Crystal & Symmetry & Theory & Result \\
\hline
half-Heusler HfIrBi & No. 216 & DFT (PBE) & unit cell volume 270.1 Å³; number of formula units Z 4 \\
Mo2WB6 & R-3m & HISS & unit cell volume (hexagonal axes, 27 atoms) 231.2 Å³ \\
MgGaAlSe$_2$Te$_2$ & No. 5 & DFT-LDA & unit cell volume (14 atoms) 381.8 Å³ \\
Zr$_2$Nb$_3$Si$_4$ & No. 92 & r2SCAN meta-GGA & unit cell volume (Z = 4) 600.5 Å³ \\
Sc$_6$BC & No. 10 & r2SCAN meta-GGA & unit cell volume 165.2 Å³; number of formula units Z 1 \\
PtCu$_3$ & No. 69 & HSE06 hybrid DFT & unit cell volume (Z = 4) 205.5 Å³; volume per atom 12.85 Å³ \\
Pb$_2$SSe & No. 99 & r2SCAN meta-GGA & unit cell volume 112.9 Å³; number of formula units Z 1 \\
SbN9 & R-3 & r2SCAN+D3(BJ) & unit cell volume (hexagonal axes) 841.4 Å³; number of atoms in the cell 60 \\
ScRuRh$_2$B & No. 123 & MACE-MPA-0 (machine-learned potential) & unit cell volume 69.64 Å³; number of atoms in the cell 5; volume per atom 13.93 Å³ \\
Hf2O3(TeO3) & P21/c & r2SCAN+rVV10 & unit cell volume 438.8 Å³; number of formula units Z 4 \\
Heusler CrFe$_2$Ga & - & PET-OMat-S (machine-learned potential) & unit cell volume (Z = 4) 182.7 Å³; volume per atom 11.42 Å³ \\
BaPd2GaAl2 & Cmcm & r2SCAN meta-GGA & unit cell volume (Z = 4) 485.3 Å³; volume per atom 20.22 Å³ \\